crystal & symmetry & case & theory & c-axis κ_l at T = 300 K obtained by solving the BTE at the HSE06 level [W/(m K)] \\
\hline
BaLa4Si3O13 & P63 & temperature: 300 & HSE & 1.48 \\